Computed values

Calculations on Ti₂Ag₄Ni₂B (I4/mmm) (on the lattice of Ti2Rh4Ni2B) with r2SCAN+rVV10 yield a net magnetic moment μ of 0.42 μB per atom.

With r2SCAN+rVV10, we obtain for Cs₄Ti₃S₁₄ (C2/c) a theoretical energy band gap of 1.48 eV.